Computed values

At the DFT-HSE06 level, Hg6In3Nb2Ta (Cmmm) shows a volume of the conventional unit cell of 544.4 Å³ and a number of atoms in the cell of 24.
According to r2SCAN+D3(BJ), B2GaN3 (R32) has a unit cell volume (hexagonal axes, 36 atoms) of 387.6 Å³.
At the DFT-r2SCAN level, CsGaGeS3Se (P1) shows a conventional cell volume of 209.4 Å³ and a number of atoms in the cell of 7.
According to DFT-PBE, ordered Ba0.5Sr0.5O (P6_3/mmc) has a cell volume V (8 atoms) of 153.2 Å³.
At the DFT-r2SCAN level, FeTe5 (Cmmm) (remark: doubtful) shows a conventional cell volume of 374.1 Å³ and a number of atoms in the cell of 12.
According to DFT-HSE06, Ca2PtZn (Amm2) has a unit cell volume (Z = 2) of 200.5 Å³ and a volume per atom of 25.06 Å³.
According to GFN1-xTB (tight binding), Ga5InP5As (P1) has a conventional cell volume of 286.5 Å³, a number of atoms in the cell of 12 and a volume per atom of 23.87 Å³.
At the DFT-PBEsol level, Nb2Se8VW (Cmmm) shows a unit cell volume of 516.7 Å³, a number of formula units Z of 2 and a volume per atom of 21.53 Å³.